Simulation summary

| formula | space group | method | result |
|---|---|---|---|
| CdHg5Te6 | #157 | Stillinger-Weber (force field) | unit-cell volume (Z = 1) 404.9 Å³ |
| yttrium orthovanadate | #141 | DFT-LDA | conventional cell volume (24 atoms) 306.2 Å³ |
| In8P3As5 | #3 | DFT (PBEsol) | volume of the conventional unit cell 434.4 Å³; number of formula units Z 1 |
| Cs2CuMnBr6 | Cmc21 | r2SCAN+U+rVV10 | unit cell volume 1220 Å³; number of atoms in the cell 40; volume per atom 30.50 Å³ |